Calculations on AmAt3 (R-3) with r²SCAN+rVV10 yield a distance to the convex hull of 25 meV atom⁻¹, an electronic density of states at the Fermi level N(EF) of 0.72 per eV per atom, a band-structure Sommerfeld coefficient γ_band of 6.80 mJ/(mol K²), a crystal density of 7.81 g/cm3 and an energy of formation including the spin-orbit interaction of -1.003 eV atom⁻¹.